{"compound": "monoclinic Na2CdGe2S6", "space_group": "#9", "method": "r2SCANh", "conventional cell volume [Å³]": 1070, "number of formula units Z": 4}
{"compound": "trigonal MgCd3Sn4O8", "space_group": "#156", "method": "CHGNet 0.3.0 (machine-learned potential)", "volume of the conventional unit cell [Å³]": 272.8, "number of formula units Z": 1, "volume per atom [Å³]": 17.05}
{"compound": "orthorhombic Cu2CdSnSe3Te", "space_group": "#39", "method": "DFT-PBEsol", "unit cell volume (32 atoms) [Å³]": 810.0}
{"compound": "rhombohedral Sr4Th3Sn2As8", "space_group": "#166", "method": "r2SCAN+rVV10", "cell volume V (hexagonal axes) [Å³]": 1467, "number of formula units Z": 3}
{"compound": "monoclinic Cs3GaS3", "space_group": "#12", "method": "r2SCAN+rVV10", "unit cell volume [Å³]": 957.3, "number of formula units Z": 4, "volume per atom [Å³]": 34.19}
{"compound": "monoclinic SrFe2(PO4)2", "space_group": "#14", "method": "r2SCAN+U", "unit cell volume [Å³]": 641.7, "number of formula units Z": 4, "volume per atom [Å³]": 12.34}
{"compound": "ScPd2Zn3", "space_group": "P6/mmm", "method": "vdW-DF-C09", "volume of the unit cell [Å³]": 93.91, "number of atoms in the cell": 6}
{"compound": "orthorhombic VMoAs2", "space_group": "#26", "method": "DFT-r2SCAN", "cell volume V [Å³]": 127.8, "number of formula units Z": 2, "volume per atom [Å³]": 15.98}
{"compound": "orthorhombic ScWB2", "space_group": "#63", "method": "DFT-r2SCAN", "conventional cell volume (16 atoms) [Å³]": 189.9, "volume per atom [Å³]": 11.87}
{"compound": "rhombohedral Sc4RuNi2Zn", "space_group": "#166", "method": "r2SCAN+rVV10", "volume of the conventional unit cell (hexagonal axes, 24 atoms) [Å³]": 391.7}
{"compound": "orthorhombic Y3CP", "space_group": "#63", "method": "DFT-r2SCAN", "volume of the unit cell [Å³]": 422.4, "number of formula units Z": 4}
{"compound": "rock-salt SrTe", "method": "DFT-r2SCAN", "unit cell volume [Å³]": 301.7, "number of formula units Z": 4}
{"compound": "CaSr3Pd", "space_group": "Fmm2", "method": "MACE-MPA-0 (machine-learned potential)", "volume of the unit cell [Å³]": 886.6, "number of atoms in the cell": 20}
{"compound": "TiMo2RuN4", "space_group": "P-3m1", "method": "SevenNet-0 (machine-learned potential)", "cell volume (Z = 1) [Å³]": 81.98}
{"compound": "MnZnTe2", "space_group": "Cm", "method": "DFT-PBE", "unit-cell volume [Å³]": 240.0, "number of atoms in the cell": 8, "volume per atom [Å³]": 30.00}
{"compound": "orthorhombic InZrSc5Sn", "space_group": "#38", "method": "MACE-MPA-0 (machine-learned potential)", "cell volume (16 atoms) [Å³]": 365.0}
{"compound": "orthorhombic RuCu", "space_group": "#38", "method": "DFT-HSE06", "unit cell volume [Å³]": 151.7, "number of formula units Z": 6}
{"compound": "orthorhombic SrSn4Se4S", "space_group": "#71", "method": "DFT-PBEsol", "cell volume V [Å³]": 531.1, "number of formula units Z": 2}
{"compound": "WNi3In2", "space_group": "P4/mmm", "method": "DFT-PBEsol", "conventional cell volume (Z = 1) [Å³]": 85.06}
{"compound": "ZnGaON", "space_group": "Pmc21", "method": "DFT-r2SCAN", "unit cell volume [Å³]": 93.52, "number of formula units Z": 2}
{"compound": "W3MoSe8", "space_group": "P-6m2", "method": "r2SCAN+D3(BJ)", "unit cell volume (12 atoms) [Å³]": 246.3, "volume per atom [Å³]": 20.52}
{"compound": "hexagonal Hf2TiMnAl3", "space_group": "#183", "method": "PET-OMat-S (machine-learned potential)", "cell volume (7 atoms) [Å³]": 118.1, "volume per atom [Å³]": 16.87}
{"compound": "tetragonal CmCdO2", "space_group": "#123", "method": "DFT-PBEsol", "unit cell volume (4 atoms) [Å³]": 58.78}
{"compound": "monoclinic SnGe7Si4", "space_group": "#8", "method": "MACE-MPA-0 (machine-learned potential)", "unit cell volume [Å³]": 559.0, "number of atoms in the cell": 24, "volume per atom [Å³]": 23.29}
{"compound": "tetragonal ThGe2", "space_group": "#141", "method": "DFT-r2SCAN", "unit-cell volume (12 atoms) [Å³]": 275.0}
{"compound": "tetragonal CaPdAuAg", "space_group": "#119", "method": "PET-MAD-S 1.6 (machine-learned potential)", "conventional cell volume (8 atoms) [Å³]": 150.3}
{"compound": "In2SnBr6", "space_group": "R3", "method": "r2SCAN+rVV10", "unit cell volume (hexagonal axes, 27 atoms) [Å³]": 875.6}
{"compound": "PdPb2", "space_group": "I4/mcm", "method": "DFT (LDA)", "unit cell volume [Å³]": 266.4, "number of formula units Z": 4}
{"compound": "tetragonal Zr2MnIn", "space_group": "#123", "method": "vdW-DF2", "unit cell volume (Z = 1) [Å³]": 82.79}
{"compound": "tetragonal AgBSe2", "space_group": "#122", "method": "DFT-r2SCAN", "volume of the unit cell [Å³]": 305.8, "number of atoms in the cell": 16}
{"compound": "monoclinic K3TlLa2O6", "space_group": "#12", "method": "DFT-r2SCAN", "unit-cell volume [Å³]": 423.8, "number of atoms in the cell": 24}
{"compound": "YZrSb", "space_group": "P4/nmm", "method": "DFT-PBE", "volume of the conventional unit cell (Z = 2) [Å³]": 153.2}